Compound & Space group & Method & Unit cell volume [Å³] & Number of atoms in the cell & Volume per atom [Å³] \\
\hline
BaS$_3$ & P$\bar{4}$2$_1$m & GGA-PBEsol & 192.1 & 8 & 24.01 \\